## orthorhombic GaSbSc2 in Cmcm, -1.2% [001] uniaxial strain
PBEsol results
cell volume per atom: 21.9 Å³ per atom

## Sm2USe5 in Pnma
r2SCAN+rVV10 shifted to the HSE06 gap results
n(0): 2.90
high-frequency dielectric constant: 8.43
RI at 589 nm: 3.26
long-wavelength Δn: 0.173
optical birefringence at 589 nm: 0.469
E_onset (direct absorption, α = 1/μm): 1.47 eV

## tetragonal Au4Ba2Ga3Mg in P-4m2
r²SCAN results
average partial charge on barium by Bader partitioning: 1.30 e
average partial charge on magnesium by Bader partitioning: 1.47 e
average partial charge on gold by Bader partitioning: -1.22 e
average partial charge on gallium by Bader partitioning: 0.27 e

## orthorhombic C8H6O5Zn in Pca21
r2SCAN+rVV10 results
average volume of zinc atoms by Bader partitioning: 10.4 Å^3
average volume of hydrogen atoms by Bader partitioning: 4.7 Å^3
average volume of carbon atoms by Bader partitioning: 9.8 Å^3
average volume of oxygen atoms by Bader partitioning: 16.7 Å^3

## orthorhombic Bi3Te in Pmmn
r2SCAN+rVV10 results
density of states at the Fermi level with spin-orbit coupling: 0.48 per eV per atom

## tetragonal FeNiPt2 in P4/mmm, (001) plane strained biaxially by +1.5%, remaining dimensions unchanged
HISS results
calculated band gap: 0.00 eV

## LaRu0.5Pt1.5 in Fd-3m, random alloy
r²SCAN results
energy of mixing: -39.1 meV per atom
symmetric Margules parameter W: -0.313 eV per shared site
net spin moment m_s: 0.00 Bohr magnetons per atom
density: 13.6 g/cc
departure of the cell volume from Vegard's law (positive if larger): -0.4 %

## SrAu2S4 in I41/a
r²SCAN results
bulk/shear modulus ratio: 2.83
longitudinal wave velocity: 3.68 km/s
shear-wave speed c_s: 1.80 km/s
average sound speed v_avg: 2.03 km/s
Θ_D: 213 K
glass limit of κ_lat: 0.51 W/(m·K)

## trigonal O3W in P-3c1
HSE06 results
calculated lowest direct bandgap: 3.29 eV
density: 6.77 g/cc
energy relative to the most stable decomposition products: 8 meV per atom
measured: O3W (P21/c): smallest direct gap 3.5 eV (direct optical gap, photoelectrochemical), density 7.16 g/cm³ (crystalline, approximate)

## La2GeS5 in Pbam
r²SCAN results
absorption cross section per unit volume of a small sphere in water from 400 to 700 nm: 6.1 μm²/μm³
absorption cross section per unit volume of a small sphere in water from 700 to 1350 nm: 3.2 μm²/μm³

## rhombohedral BeHg6Te7 in R3
PBEsol results
min. optical phonon freq. at Γ (imag. as negative): 26.65 cm^-1

## BaY2O4 in Pnma
Boltzmann equation in r2SCAN results
fraction of the phonon thermal conductivity carried by interband tunneling at 600 K (r2SCAN BTE): 18.89 %
anisotropy factor κ_lat(max)/κ_lat(min) at T = 600 K from the BTE with the r2SCAN meta-GGA: 2.32
lattice thermal conductivity along the least conductive direction at 600 K (BTE, r2SCAN): 1.85 W/(m·K)
average phonon broadening relative to mode frequency at 600 K from the BTE with the r2SCAN functional: 4.79 %
isotropic average of the lattice thermal conductivity at 600 K at the r2SCAN level: 2.77 W/(m·K)

## Sr2RhCdN in P4/mmm, +1% uniaxial strain along [001]
PBEsol results
DOS within ~0.2 eV of E_F: 0.399 states/eV per atom
E_strain: 1.505 meV per atom
uniaxial stress σ (positive in tension): 2.309 GPa

## orthorhombic Ge2NbSi4W2 in Fmm2, Mn on the Nb site, 1/4 substitution
r²SCAN results
DOS within ~0.4 eV of E_F: 0.214 states/eV per atom

## trigonal Ga2MgO2 in P-3m1
r²SCAN results
cell volume per atom: 12.2 Å³ per atom

## Na3CrNp2N6 in C2/m
r²SCAN results
principal component of the electric field gradient at the chromium site: -1.78 ×10²¹ V/m²
(V_xx − V_yy)/V_zz at the Cr site: 0.26
magnitude of e²qQ/h at the Cr site: 6.46 MHz
highest Cr NQR frequency: 3.27 MHz

## CoNiIr2 in I-4m2
r²SCAN results
intraband plasma frequency: 3.27 eV
RMS Fermi velocity: 2.74 ×10⁵ m/s
ρ_0 × λ: 13.6 ×10⁻¹⁶ Ω m²
lowest plasma frequency ω_p: 3.02 eV
maximum plasma frequency: 3.39 eV
ρλ product along the best axis: 13.1 ×10⁻¹⁶ Ω m²

## orthorhombic B2CoFe3 in Fmm2
SevenNet-l3i5 (machine-learned potential) results
min. optical phonon freq. at Γ (imag. as negative): -78.21 cm^-1

## BaTaN2 in Cmce
HSE06 results
calculated band gap: 0.41 eV

## chalcopyrite-type BeP2Si
r²SCAN results
compression modulus: 100 GPa

## cubic AgSr4 in Pm-3m
r²SCAN results
ħω_p (intraband, unscreened): 3.17 eV
lowest-energy plasmon: 4.12 eV
photon-energy span of the clear window above the plasmon: 0.02 eV
plasmonic quality factor −ε_1/ε_2 at 633 nm: 1.4
fraction of incident sunlight absorbed by an opaque specimen: 34 %
fraction of daylight transmitted by a 10-nm-thick film: 62 %

## CsBF4 in Pnma, interstitial H
r2SCAN with HSE06 band edges results
(1+/1-) thermodynamic transition level above the valence band edge: 6.34 eV
(1+/1-) thermodynamic transition level below the conduction band edge: 3.69 eV

## orthorhombic AuCuPtZn in Pmmm
PBEsol results
min. optical phonon freq. at Γ (imag. as negative): 93.45 cm^-1
dimensionless electron–phonon coupling λ_el-ph: 0.147
mean free path l_e of conduction electrons at 300 K: 31.46 nm

## orthorhombic Ga2GdMg3Y2Zn in Amm2
r²SCAN results
occupation n_3d per Zn atom: 10
Zn 3d-band center vs. E_F (occupied states): -7.27 eV
occupation n_4s per Ga atom: 1.3
Ga 4s-band center vs. E_F (occupied states): -6.10 eV
occupation n_4p per Ga atom: 3.0
Ga 4p-band center vs. E_F (occupied states): -1.51 eV